Computed values

DFT (r2SCAN) predicts that Au6In2Ga (P-3m1, trigonal) has a unit cell volume of 190.7 Å³ and a number of formula units Z of 1.
DFT-PBEsol predicts that K2InBr5 (C2) has a volume of the unit cell (Z = 2) of 625.5 Å³.
AM05 predicts that MoP (P-6m2, hexagonal) has a unit-cell volume of 28.07 Å³ and a number of atoms in the cell of 2.
MACE-MPA-0 (machine-learned potential) gives TlInHf2O6 (Amm2) a cell volume of 412.2 Å³ and a number of atoms in the cell of 20.
DFT (r2SCAN) predicts that Sr2ZrTi2O8 (P1, triclinic) has a unit cell volume of 490.6 Å³ and a number of formula units Z of 3.
DFT (r2SCAN) predicts that La2ThAlC (P4/mmm, tetragonal) has a unit cell volume (Z = 1) of 137.2 Å³ and a volume per atom of 27.44 Å³.
DFT-PBEsol predicts that CsRbNa2Se2 (P4mm, tetragonal) has a cell volume (6 atoms) of 190.2 Å³ and a volume per atom of 31.69 Å³.
DFT (r2SCAN) gives BaAl2H2 (P-3m1) a conventional cell volume (Z = 1) of 93.58 Å³.
PET-OMat-S (machine-learned potential) predicts that MgPt (P4/mmm) has a cell volume V (Z = 1) of 31.74 Å³.
DFT (r2SCAN) predicts that GeMoO4 (Amm2, orthorhombic) has a volume of the unit cell (24 atoms) of 275.8 Å³ and a volume per atom of 11.49 Å³.
DFT (r2SCAN) gives NbV2 (I41/amd) a unit cell volume (Z = 4) of 181.0 Å³.
MACE-MPA-0 (machine-learned potential) predicts that K2PdS2 (Immm, orthorhombic) has a unit cell volume of 248.0 Å³ and a number of formula units Z of 2.